We ran r²SCAN+rVV10 on Cu3Sn (P63/mmc) (+1.5% biaxial strain in the (11-20) plane) (remark: doubtful) and found that its N(E) within ~0.2 eV of EF is 0.277 states/eV per atom.
We ran GGA-PBEsol on CaCu (Cmcm) (on the lattice of SrCu) and found that its N(E) within ~0.2 eV of EF is 0.558 states/eV per atom, its mean magnitude of the group velocity on the Fermi surface is 5.386 10⁵ m/s, its intraband plasma frequency ωp (isotropic average) is 4.626 eV and its ρ × λ (directional average) is 15.35 10⁻¹⁶ Ω m².